Calculated properties

HSE06 predicts that NdSiBr [P-3m1] has a conventional cell volume (6 atoms) of 170.9 Å³.
PBEsol predicts that AgScPbO4 [I-4] (remark: doubtful: it relaxed to a cell whose proportions differ from the given one's by over 8%) has a volume of the unit cell of 253.5 Å³ and a number of atoms in the cell of 14.
MACE-MPA-0 (machine-learned potential) gives tetragonal BePbGe₂P₄ [I-4, No. 82] a unit-cell volume (Z = 2) of 346.0 Å³ and a volume per atom of 21.62 Å³.
r²SCAN+rVV10 predicts that orthorhombic Ba₃Nb₈O₁₃ [Cmmm, No. 65] has a unit cell volume of 641.3 Å³, a number of formula units Z of 2 and a volume per atom of 13.36 Å³.
r2SCAN gives tetragonal Mg₃ZnO₄ [P4/mmm, No. 123] a unit-cell volume of 75.28 Å³ and a number of atoms in the cell of 8.
MACE-MPA-0 (machine-learned potential) predicts that rhombohedral InCrO₃ [R3c, No. 161] has a cell volume (hexagonal axes, 30 atoms) of 345.5 Å³.
HSEsol predicts that Sc2Rh4ZnIn [R-3m] has a conventional cell volume (hexagonal axes, Z = 3) of 363.4 Å³.
r²SCAN+rVV10 predicts that orthorhombic YGaS₃ [Ama2, No. 40] has a unit-cell volume (20 atoms) of 506.2 Å³.
PBEsol predicts that HfTi2VO8 [P2/m] has a volume of the conventional unit cell of 128.3 Å³ and a number of atoms in the cell of 12.
PET-OMat-S (machine-learned potential) predicts that orthorhombic Ni₄Hg₃Ge [Fmmm, No. 69] has a unit cell volume (Z = 4) of 481.4 Å³ and a volume per atom of 15.04 Å³.
r2SCAN predicts that orthorhombic Cu₂ZnSiTe₄ [Pmn2₁, No. 31] has a cell volume V (16 atoms) of 425.1 Å³.
r²SCAN+rVV10 gives rhombohedral lithium orthotellurate [R-3, No. 148] a unit-cell volume (hexagonal axes, 39 atoms) of 368.5 Å³.
r2SCAN gives tetragonal In₂S₂Se [I4₁md, No. 109] a unit cell volume of 625.1 Å³, a number of formula units Z of 4 and a volume per atom of 31.25 Å³.
HSE06 gives monoclinic Sr₂Au₂Sn [C2/m, No. 12] a unit cell volume (10 atoms) of 276.5 Å³.
r2SCAN gives RuNiAl2 [Cmmm] a unit-cell volume (Z = 4) of 200.4 Å³.
optB86b-vdW predicts that Zr2SiAsTe2 [P-4m2] has a unit cell volume of 137.8 Å³ and a number of formula units Z of 1.
PBEsol predicts that orthorhombic chromium tetraboride [Immm, No. 71] has a volume of the conventional unit cell of 72.77 Å³ and a number of formula units Z of 2.
r2SCAN predicts that cubic V₃Cr₃C [Fd-3m, No. 227] has a unit-cell volume (Z = 16) of 1281 Å³.
PBEsol gives tetragonal zirconium(IV) silicate [I-4m2, No. 119] a volume of the conventional unit cell (12 atoms) of 280.9 Å³.
OFR2 gives tetragonal WRuCu [I4mm, No. 107] a unit cell volume of 81.60 Å³, a number of atoms in the cell of 6 and a volume per atom of 13.60 Å³.
r2SCAN gives orthorhombic Ag₃Au₂In [Pmmm, No. 47] a unit cell volume of 108.7 Å³ and a number of atoms in the cell of 6.
r²SCAN+rVV10 predicts that trigonal YFe₂Br [P-3m1, No. 164] has a volume of the unit cell of 171.4 Å³ and a number of formula units Z of 2.
r2SCAN predicts that Cd2Rh2Ge [C2/m] has a conventional cell volume (Z = 2) of 175.9 Å³ and a volume per atom of 17.59 Å³.
PBEsol gives AgCd [Pm-3m] a unit-cell volume (Z = 1) of 36.30 Å³ and a volume per atom of 18.15 Å³.